Simulation summary

[r²SCAN+rVV10] amorphous Nb57La43 oxide (remark: a learned potential made the glass; this method failed its lab check; its conductivities tend to be low): Allen-Feldman thermal conductivity at 300 K = 0.682 W/m·K, α(300 K) = 0.317 mm²/s
[r²SCAN+rVV10] melt-quenched amorphous hafnium strontium oxynitride (Hf₀.₇₂Sr₀.₂₈O₁.₀₆₇N₀.₄₃₆) (remark: a learned potential made the glass; this method failed its lab check; its conductivities tend to be low): Allen-Feldman thermal conductivity at 300 K = 0.694 W/m·K, α(300 K) = 0.311 mm²/s
[r²SCAN+rVV10] melt-quenched amorphous Se₀.₅₈Si₀.₂₅Sb₀.₁As₀.₀₇ (remark: a learned potential made the glass; this method failed its lab check; its conductivities tend to be low): Allen-Feldman thermal conductivity at 300 K = 0.143 W/m·K, α(300 K) = 0.116 mm²/s
[r²SCAN+rVV10] melt-quenched amorphous BCH (atomic ratio B:C:H = 55:28:17, density 2.052 g/cm³) (remark: a learned potential made the glass; this method failed its lab check; its conductivities tend to be low): Allen-Feldman thermal conductivity at 300 K = 1.32 W/m·K, α(300 K) = 0.577 mm²/s
[r²SCAN+rVV10] melt-quenched amorphous Ta₀.₅Nb₀.₃Bi₀.₂O₂.₃ (remark: a learned potential made the glass; this method failed its lab check; its conductivities tend to be low): Allen-Feldman thermal conductivity at 300 K = 0.613 W/m·K, α(300 K) = 0.295 mm²/s
[r²SCAN+rVV10] amorphous Sb30Ge17Te34Se19 (remark: a learned potential made the glass; this method failed its lab check; its conductivities tend to be low): Allen-Feldman thermal conductivity at 300 K = 0.165 W/m·K, α(300 K) = 0.131 mm²/s
[r²SCAN+rVV10] melt-quenched amorphous Se₀.₅₄Ga₀.₂₃S₀.₁₃Ge₀.₁ (remark: a learned potential made the glass; this method failed its lab check; its conductivities tend to be low): Allen-Feldman thermal conductivity at 300 K = 0.180 W/m·K, α(300 K) = 0.128 mm²/s
[r²SCAN+rVV10] melt-quenched amorphous TeO₂-Li₂O-Nb₂O₅ (molar ratio 80:5:15) (remark: a learned potential made the glass; this method failed its lab check; its conductivities tend to be low): Allen-Feldman thermal conductivity at 300 K = 0.551 W/m·K, α(300 K) = 0.264 mm²/s